Simulation summary

Rh6Al5Si (Immm) by r²SCAN -> average Bader charge of Rh -1.86 e, average Bader charge of Al 2.09 e, average Bader charge of Si 0.69 e
Ba3PtSb2 (Pnma) by r²SCAN+rVV10 -> average Bader charge of Ba 1.23 e, average Bader charge of Pt -1.16 e, average Bader charge of Sb -1.27 e
Ca4RhAu (P4/mmm) by r²SCAN -> average Bader charge of Ca 1.24 e, average Bader charge of Rh -2.69 e, average Bader charge of Au -2.26 e
Pd8BiTe2 (C2/m) by r²SCAN -> average Bader charge of Pd -0.15 e, average Bader charge of Bi 0.66 e, average Bader charge of Te 0.28 e
BaFe2C2 (I4/mmm) by r²SCAN -> average Bader charge of Ba 1.22 e, average Bader charge of Fe 0.71 e, average Bader charge of C -1.32 e
Mg4In3Ga3 (I-43d) by r²SCAN -> average Bader charge of Mg 1.46 e, average Bader charge of In -0.63 e, average Bader charge of Ga -1.32 e
Sc12Mn5C15 (P-62m) by r²SCAN -> average Bader charge of Sc 1.71 e, average Bader charge of Mn 0.41 e, average Bader charge of C -1.50 e
Ca2NiCu2 (Immm) by r²SCAN -> average Bader charge of Ca 1.29 e, average Bader charge of Ni -0.96 e, average Bader charge of Cu -0.81 e
WPt12Sn3 (P4/mmm) by r²SCAN -> average Bader charge of W 1.41 e, average Bader charge of Pt -0.42 e, average Bader charge of Sn 1.20 e
Mn3VBr8 (R-3m) by r²SCAN+U+rVV10 -> average Bader charge of Mn 1.35 e, average Bader charge of V 1.35 e, average Bader charge of Br -0.67 e
Zn2VIO7 (Pc) by r²SCAN -> average Bader charge of Zn 1.43 e, average Bader charge of V 2.28 e, average Bader charge of I 2.71 e, average Bader charge of O -1.12 e
KAc4F13 (I-4) by r²SCAN -> average Bader charge of K 0.90 e, average Bader charge of Ac 2.50 e, average Bader charge of F -0.84 e
Ba3Co2RuO9 (Cm) by r²SCAN+U -> average Bader charge of Ba 1.63 e, average Bader charge of Co 1.56 e, average Bader charge of Ru 2.03 e, average Bader charge of O -1.11 e
Cs3Mo6O2(PO4)2(P2O7)4 (P-1) by r²SCAN+U -> average Bader charge of Cs 0.93 e, average Bader charge of Mo 2.43 e, average Bader charge of P 3.89 e, average Bader charge of O -1.48 e
Ba3Rh4Zn2 (C2/m) by r²SCAN -> average Bader charge of Ba 1.14 e, average Bader charge of Rh -0.87 e, average Bader charge of Zn 0.03 e
NaBeCrSe3 (Cmcm) by r²SCAN -> average Bader charge of Na 0.88 e, average Bader charge of Be 1.63 e, average Bader charge of Cr 1.29 e, average Bader charge of Se -1.27 e
V(PO4)F (C2/c) by r²SCAN+U -> average Bader charge of V 2.37 e, average Bader charge of P 3.90 e, average Bader charge of O -1.40 e, average Bader charge of F -0.69 e
Mg3InSn2 (Cmmm) by r²SCAN -> average Bader charge of Mg 1.46 e, average Bader charge of In -1.23 e, average Bader charge of Sn -1.57 e
Na3Cd4F12 (Im-3) by r²SCAN -> average Bader charge of Na 0.91 e, average Bader charge of Cd 1.56 e, average Bader charge of F -0.75 e
NiNpCl6 (P-31m) by r²SCAN+U+rVV10 -> average Bader charge of Ni 1.13 e, average Bader charge of Np 2.29 e, average Bader charge of Cl -0.57 e
BiMoO4 (Cmcm) by r²SCAN+U -> average Bader charge of Bi 2.00 e, average Bader charge of Mo 2.68 e, average Bader charge of O -1.17 e
Sr2ZnSnO5 (Cmc21) by r²SCAN -> average Bader charge of Sr 1.59 e, average Bader charge of Zn 1.23 e, average Bader charge of Sn 2.43 e, average Bader charge of O -1.37 e
La2Rh3AuGa4 (P-4m2) by r²SCAN -> average Bader charge of La 1.61 e, average Bader charge of Rh -1.03 e, average Bader charge of Au -0.96 e, average Bader charge of Ga 0.21 e
Pd6InBi (P4/mmm) by r²SCAN -> average Bader charge of Pd -0.26 e, average Bader charge of In 0.84 e, average Bader charge of Bi 0.72 e